Calculated properties

[r2SCAN] La-Gd-Al compound LaGd2Al4 (space group Immm): cell volume (Z = 2) = 358.7 Å³
[r²SCAN+rVV10] Zr3Pb2C2 (space group R-3m): unit cell volume (hexagonal axes) = 385.4 Å³, number of formula units Z = 3
[MACE-MPA-0+D3(BJ) (machine-learned potential)] BiSbO4 (space group Cmc2_1): cell volume V = 322.1 Å³, number of formula units Z = 4
[PBEsol] CuBiO3 (space group Pnma): volume of the conventional unit cell (Z = 4) = 244.4 Å³
[PET-MAD-S 1.6 (machine-learned potential)] Hf-Ti-Mo compound Hf7TiMo6 (space group Pm): conventional cell volume = 253.4 Å³, number of formula units Z = 1
[r2SCAN] Pt-Ni-Cu-Al compound PtNi2CuAl2 (space group P4mm): unit-cell volume = 73.88 Å³, number of formula units Z = 1
[LDA] titanium oxide (Ti2O3) (space group Ia-3) (remark: doubtful): cell volume = 814.7 Å³, number of atoms in the cell = 80
[PBE] TiSiO4 (space group Cmmm): unit cell volume (Z = 2) = 112.2 Å³, volume per atom = 9.350 Å³
[PBE] Si2TeS3 (space group C2): unit cell volume = 318.1 Å³, number of formula units Z = 2
[vdW-DF3-opt2] Hf-Co-Ni-Al compound Hf3CoNi2Al3 (space group P-62m): unit cell volume (Z = 1) = 137.4 Å³
[r2SCAN] strontium aluminum oxide (SrAl4O7) (space group Pnma): conventional cell volume (48 atoms) = 660.0 Å³
[r2SCAN] bismuth oxide (BiO2) (space group P2_1): unit cell volume = 354.0 Å³, number of atoms in the cell = 24
[PBEsol] PbBi2ZrO6 (space group R3): volume of the unit cell (hexagonal axes) = 468.4 Å³, number of atoms in the cell = 30, volume per atom = 15.61 Å³
[r2SCAN] Mg-Rh-Sn compound Mg2Rh3Sn (space group P-3m1): unit cell volume = 91.38 Å³, number of atoms in the cell = 6
[PET-MAD-S 1.6 (machine-learned potential)] NaLi2BrI2 (space group I4/mmm): unit cell volume (12 atoms) = 321.7 Å³, volume per atom = 26.81 Å³
[SG4] magnesium cadmium zinc selenide (MgCd2ZnSe4) (space group Amm2): conventional cell volume = 418.6 Å³, number of formula units Z = 2
[HSE06] calcium manganese oxide (CaMnO3) (space group Pm-3m) (remark: not the ground state): cell volume V (Z = 1) = 51.48 Å³, volume per atom = 10.30 Å³
[HISS] Mn2Ir2Co2GaSi (space group P-4m2): unit cell volume (8 atoms) = 104.4 Å³, volume per atom = 13.04 Å³
[PBEsol] L12 FePd3: cell volume = 56.02 Å³, number of formula units Z = 1
[MACE-MPA-0 (machine-learned potential)] hafnium molybdenum nitride (HfMoN2) (space group P4/nmm): unit cell volume = 89.91 Å³, number of atoms in the cell = 8, volume per atom = 11.24 Å³
[r²SCAN+U] calcium vanadium oxide (CaV3O7) (space group Pnma): cell volume V = 573.8 Å³, number of formula units Z = 4
[r2SCAN] orthorhombic CsPbBr3: cell volume (Z = 4) = 769.3 Å³, volume per atom = 38.46 Å³
[r²SCAN+SOC] Sr-Mg-Sn-Al compound SrMgSn2Al (space group I-4m2): conventional cell volume = 271.1 Å³, number of formula units Z = 2
[r2SCAN] Ti-Ta-Mo compound TiTaMo2 (space group Fm-3m): cell volume = 259.0 Å³, number of atoms in the cell = 16